DFT-r2SCAN run on Co2Te5 [C2/c] finished: N_3d(E_F) of Co in states/(eV·Co atom) = 0.43, N_5s(E_F) of Te in states/(eV·Te atom) = 0.022, N_5p(E_F) of Te in states/(eV·Te atom) = 0.29
r2SCAN+U run on Mg1 Mn6 O24 P6 [P1] finished: m_e* along [111] = 3.3 m_e
DFT-HSE06 run on Pt1 Se4 U1 [P2/m] finished: calculated energy gap = 0.71 eV
DFT-r2SCAN run on Cr1 Ir1 Ni14 [Amm2] finished: closest Ni–Ni contact distance = 2.46 Å, first-neighbor distance r(Cr–Ir) = 2.48 Å
r2SCAN+rVV10 with HSE06 band edges run on Ca1 Se1 Sr1 Te1 [R3m], point defect Li_Ca, in the growth that favours it most (remark: further charges may be stable) finished: defect formation energy at the valence band maximum (q = 0) = 1.00 eV, defect formation energy at the valence band maximum (q = -1) = 1.32 eV
DFT-HSE06 run on Pb2 S3 Te1 Zn2 [Amm2], at 1 GPa finished: volume per atom = 27.4 Å3/atom
DFT-r2SCAN run on tin (Sn) [Pm-3m] finished: volume-specific absorption cross-section σ_abs/V of a small sphere in H₂O (400–700 nm) = 3.4 μm²/μm³, volume-specific absorption cross-section σ_abs/V of a small sphere in H₂O (700–1350 nm) = 0.63 μm²/μm³
r2SCAN+rVV10 run on La6 Sb2 Se1 Te3 [C2/m] finished: ρλ along the worst axis = 32.4 ×10⁻¹⁶ Ω m²
DFT-r2SCAN run on Ba1 O2 Se2 Sr1 Zn2 [P3m1] finished: electron band mass = 0.23 m_e
r2SCAN+rVV10 run on La6 Si1 Te5 [C2/m] finished: average La Bader charge = 1.51 e, average Si Bader charge = -2.06 e, average Te Bader charge = -1.41 e
AMSET without the carriers' screening of phonons (r2SCAN's bands fitted to HSE06's, with spin-orbit coupling) run on LiSiS2 [P2/m] finished: μ_e (AMSET, 600 K) = 14 cm2/V·s, (S²σ)_max (n-type, T = 600 K, AMSET) = 6.4 μW/(cm K²), Seebeck coefficient calculated with AMSET at 600 K and an electron concentration of 10¹⁹ cm⁻³ = -376 uV/K, peak n-type ZT at 600 K with an assumed lattice thermal conductivity = 0.30, second-best-axis μ_n at 600 K computed with AMSET = 4 cm2/V·s, polar optical phonon scattering rate of electrons in the pure crystal at 600 K = 258.4 per ps
DFT-r2SCAN run on Ag9Ga2Sn [P4/mmm] finished: Sn 5s electron count per atom (filled states) = 1.7, tin 5s band centre (filled states only, Fermi level at zero) = -7.42 eV, Sn 5p electron count per atom (filled states) = 3.1, tin 5p band centre (filled states only, Fermi level at zero) = -3.36 eV